Calculated properties

formula	space group	case	method	remark	result
SnS$_2$	No. 227	electrons as charge carriers	HSE06 + SOC	-	thermoelectric power at 900 K and a carrier density of 1e+18 cm⁻³ -627 μV/K; thermoelectric power at 900 K and a carrier density of 1e+19 cm⁻³ -430 μV/K; thermoelectric power at 900 K and a carrier density of 1e+20 cm⁻³ -237 μV/K; thermoelectric power at 900 K and a carrier density of 1e+21 cm⁻³ -84 μV/K
Hf$_2$InC MAX phase	-	holes in the valence band	r2SCAN + SOC	The undoped crystal's own electrons and holes change the coefficient by 10 μV/K or more up to 10²¹ per cm³ at 300 K, up to 10²¹ at 600 K and up to 10²¹ at 900 K, and the second set's often at heavier doping and lower temperature too. Those values hang on the overlap, and on giving electrons and holes the same relaxation time. r2SCAN can close a real gap	thermoelectric power at 900 K and a carrier density of 1e+18 cm⁻³ 7 μV/K; thermoelectric power at 900 K and a carrier density of 1e+19 cm⁻³ 7 μV/K; thermoelectric power at 900 K and a carrier density of 1e+21 cm⁻³ 9 μV/K
ordered MgSnAs$_{0.5}$P$_{1.5}$	No. 5	electrons as charge carriers	r2SCAN + SOC	-	thermoelectric power at 900 K and a carrier density of 1e+18 cm⁻³ -578 μV/K; thermoelectric power at 900 K and a carrier density of 1e+19 cm⁻³ -392 μV/K; thermoelectric power at 900 K and a carrier density of 1e+20 cm⁻³ -260 μV/K; thermoelectric power at 900 K and a carrier density of 1e+21 cm⁻³ -152 μV/K
Sr$_2$Zn(OH)$_6$	No. 14	electrons as charge carriers	r2SCAN + SOC	-	thermoelectric power at 900 K and a carrier density of 1e+18 cm⁻³ -523 μV/K; thermoelectric power at 900 K and a carrier density of 1e+19 cm⁻³ -326 μV/K; thermoelectric power at 900 K and a carrier density of 1e+20 cm⁻³ -147 μV/K